Computed values

Crystal & Symmetry & Method & Unit cell volume [Å³] & Number of formula units Z \\
\hline
GaAlN$_{2}$ & P3m1 & MACE-MPA-0 (machine-learned potential) & 44.81 & 1 \\